Calculated properties

Compound	Space group	System	Functional	Result
Mo<sub>3</sub>Ru	P4/mmm	in the Ta<sub>3</sub>Ru lattice	r2SCAN	mean distance to the nearest neighbour 2.782 Å; mean distance from the Mo site to its first shell of neighbours 2.935 Å
ordered PbGe<sub>0.25</sub>Si<sub>1.75</sub>	P3m1	in the Sn<sub>4</sub>GeSi<sub>7</sub> lattice	r2SCAN	mean distance to the nearest neighbour 2.463 Å; mean distance from the Pb site to its 4 nearest neighbours 2.684 Å
Cs<sub>2</sub>MnBr<sub>6</sub>	Fm-3m	(110) face, 11.2 Å thick layer	HSE06	mean distance to the nearest neighbour 2.750 Å; distance between the film's outermost nuclei 11.08 Å; shortest distance between two atoms 2.444 Å
Co<sub>2</sub>S	Cmcm	applied [001]–[100] shear of +3%	r2SCAN+D3(BJ)	mean distance to the nearest neighbour 2.148 Å; shortest distance from S to its first shell of neighbours 2.141 Å; longest distance from S to its first shell of neighbours 2.161 Å
ZrTi7Au2Ag2	I4mm	+2.25% biaxial strain in the (001) plane, other dimensions held	r2SCAN	mean distance to the nearest neighbour 2.870 Å; shortest distance from Zr to its first shell of neighbours 2.971 Å; longest distance from Zr to its first shell of neighbours 3.091 Å
SrMg<sub>2</sub>N<sub>2</sub>	P-3m1	uniaxial ε_[1-100] = +1.5%, ε<sub>⊥</sub> = 0	r2SCAN	mean distance to the nearest neighbour 2.286 Å; shortest distance from N to its first shell of neighbours 2.170 Å; longest distance from N to its first shell of neighbours 2.212 Å
Pd2TeSe6	P-31m	(0001) surface, 19.4 Å film	PBEsol	mean distance to the nearest neighbour 2.573 Å; distance between the film's outermost nuclei 17.16 Å; shortest distance between two atoms 2.529 Å
MgScInSi	Pmmm	in the MgScInAl lattice	r2SCAN	mean distance to the nearest neighbour 3.036 Å; mean distance from the Si site to its 12 nearest neighbours 3.056 Å
MgLu2GeO6	R3	+2.4% biaxial strain in the (0001) plane, other dimensions held	r2SCAN	mean distance to the nearest neighbour 2.002 Å; shortest distance from O to its first shell of neighbours 1.904 Å; longest distance from O to its first shell of neighbours 2.310 Å
SrCu<sub>3</sub>	R-3m	(11-20) face, 6.2 Å thick layer	r2SCAN	mean distance to the nearest neighbour 2.542 Å; distance between the film's outermost nuclei 4.411 Å; shortest distance between two atoms 2.379 Å
Rb<sub>4</sub>IrO<sub>4</sub>	C2/m	(010) face, 12.9 Å thick layer	HSE06	mean distance to the nearest neighbour 2.259 Å; distance between the film's outermost nuclei 12.04 Å; shortest distance between two atoms 1.855 Å
Y<sub>2</sub>CuO<sub>4</sub>	I4/mmm	in the Ce<sub>2</sub>CuO<sub>4</sub> lattice	PBEsol	mean distance to the nearest neighbour 2.134 Å; mean distance from the Y site to its 8 nearest neighbours 2.465 Å
MnCu<sub>4</sub>S<sub>5</sub>	I-4	+2% (001) biaxial strain, out-of-plane dimension fixed	PBEsol	mean distance to the nearest neighbour 2.195 Å; shortest distance from S to its first shell of neighbours 2.148 Å; longest distance from S to its first shell of neighbours 2.298 Å
Y2CuAl3	Cm	(010) surface, 6.6 Å film	r2SCAN	mean distance to the nearest neighbour 2.700 Å; distance between the film's outermost nuclei 4.731 Å; shortest distance between two atoms 2.443 Å
ScZrRuCo	F-43m	(110) surface, 6.7 Å film	r2SCAN	mean distance to the nearest neighbour 2.673 Å; distance between the film's outermost nuclei 4.685 Å; shortest distance between two atoms 2.576 Å
Zr<sub>2</sub>S<sub>3</sub>	C2/m	(010) face, 21.4 Å thick layer	r2SCAN	mean distance to the nearest neighbour 2.522 Å; distance between the film's outermost nuclei 20.10 Å; shortest distance between two atoms 2.450 Å